Computed values

Ba3ScNiO6 [R-3c] was studied in PBE+U, where its cell volume V (hexagonal axes) equals 1022 Å³ and its number of formula units Z equals 6.
Within DFT (r2SCAN), Sr2Pd3P3 [Immm] is found to have a volume of the unit cell (32 atoms) of 611.8 Å³ and a volume per atom of 19.12 Å³.
Within DFT (r2SCAN), Fe2Co2Ni3 [Cmmm] is found to have a volume of the conventional unit cell (Z = 2) of 154.5 Å³.
Within DFT (r2SCAN), Mg4Au3Pb [R-3m] is found to have a volume of the unit cell (hexagonal axes, Z = 3) of 460.2 Å³.
HfWCTi [R3m] was studied in DFT (PBEsol), where its cell volume (hexagonal axes) equals 177.6 Å³ and its number of formula units Z equals 3.
ordered Al0.75Ga0.25P0.75As0.25 [Cm] was studied in DFT (r2SCAN), where its unit cell volume (16 atoms) equals 336.7 Å³.
Within DFT (PBEsol), orthorhombic FeS2 is found to have a volume of the conventional unit cell (Z = 2) of 78.94 Å³.
Ag3CuF6 [I4/m] was studied in r²SCAN+rVV10, where its cell volume (Z = 2) equals 263.0 Å³ and its volume per atom equals 13.15 Å³.
Within r²SCAN+rVV10, SnTe2 [P-3m1] is found to have a volume of the conventional unit cell of 96.69 Å³ and a number of atoms in the cell of 3.
ordered Na0.5Li0.5VO2 [Amm2] was studied in r²SCAN+U, where its unit-cell volume (16 atoms) equals 157.4 Å³.
Ta2RhAl3 [P63/mmc] was studied in DFT (r2SCAN), where its cell volume equals 182.5 Å³ and its number of formula units Z equals 2.
Within r²SCAN+rVV10, HgZnGeSe4 [P-42c] is found to have a cell volume V (Z = 2) of 355.5 Å³.